First-principles data

crystal  method  remark  effective work function (EWF) [eV]
crystalline Zr3HfC4 on amorphous ZrO2, interfacial oxygen 7 nm⁻²  r2SCAN meta-GGA  a learned potential made the glass; this method failed its lab check  3.728